Formula  Symmetry  Functional  Result
Ba<sub>2</sub>GeO<sub>4</sub>  I4/mmm  r2SCAN+U  unit cell volume (Z = 2) 208.0 Å³; volume per atom 14.86 Å³
intermetallic IrNiCuAl  Pmmm  LDA  unit-cell volume 47.68 Å³; number of formula units Z 1; volume per atom 11.92 Å³
intermetallic Ru<sub>3</sub>Ir  Pmm2  PBEsol  volume of the conventional unit cell 53.90 Å³; number of atoms in the cell 4
intermetallic TaVGa<sub>2</sub>  Amm2  rev-vdW-DF2  unit-cell volume (Z = 2) 123.1 Å³
intermetallic VAg<sub>3</sub>  P6<sub>3</sub>/mmc  r2SCAN  conventional cell volume 137.4 Å³; number of formula units Z 2; volume per atom 17.17 Å³
HfZrS4  P-4m2  PBEsol  volume of the unit cell 119.2 Å³; number of formula units Z 1
intermetallic HfPtNiZn  F-43m  LDA  volume of the unit cell (16 atoms) 231.3 Å³
FeAg<sub>3</sub>C<sub>6</sub>N<sub>6</sub>  P-31m  MACE-MPA-0 (machine-learned potential)  conventional cell volume (16 atoms) 275.8 Å³